Computed values

When GdFeB4 (space group Pbam, No. 55) is calculated with PBE+U, the net moment per formula unit is 6.92 μB.